Computed values

Calculations on rhombohedral Ca3GeS4 (space group R3m) with a calculation of effective masses (r²SCAN on HSE06's structure, without spin-orbit coupling) yield a direction-averaged hole mass of 0.25 mₑ, a m*_DOS,e of 0.26 mₑ, an effective electron mass mn* in the direction of lowest mass of 0.20 mₑ, a m*e along the heaviest axis of 0.34 mₑ, a splitting between the lowest and next conduction bands at the conduction band minimum of 0.47 eV and a DOS effective mass md* for holes of 0.23 mₑ.
With HSE06, we obtain for cubic BaSrZrTiO6 (space group F-43m) an average volume per atom of 13 Å³ per atom.
With r²SCAN, we obtain for monoclinic PaCu2Ge2 (space group C2/m) a magnetic moment per atom of 0.0 μB/atom.
Calculations on tetragonal Eu2O2(SO4) (space group I-42m) with PBEsol with Hubbard-I f levels yield a calculated Hubbard-I band gap, where it vanishes or is determined by a 4f level of 3.2 eV.